Calculated properties

a learned potential, quasi-harmonic to first order, on a structure that the potential relaxed and DFT didn't run on LaScO3 in Pnma finished: thermal expansion coefficient along the c axis at room temperature from a machine-learned potential = 8.0 ppm/°C